Computed values

crystal & symmetry & method & result \\
\hline
L21 MgNi$_{2}$Sb & - & r²SCAN+rVV10 & density 7.75 g/cm³; energy above competing phases 116 meV/atom; cohesive energy 3.82 eV/atom; states at Fermi level 0.38 per eV per atom \\
Al4 Ge1 O8 & C2/m & DFT-PBEsol & volume 10.1 Å³ per atom \\